formula, symmetry, case, method, result
Ag2CdSnS4, I-42m, at 300 K, r²SCAN+rVV10, phonon frequency below which 50% of the heat is carried 40 cm⁻¹; phonon frequency below which 90% of the heat is carried 122 cm⁻¹
AlHf4Ge, No. 124, -, r2SCAN, reflectance (λ = 450 nm) 47 %; reflectance (λ = 550 nm) 45 %; reflectance (λ = 633 nm) 44 %; reflectance (λ = 650 nm) 45 %
Ga3ZnMgAg2NaS8, No. 3, -, r2SCAN, rigidity modulus 20 GPa; Young's modulus E 54 GPa
Lu4Hf3O12, P-1, -, r2SCAN, B 180 GPa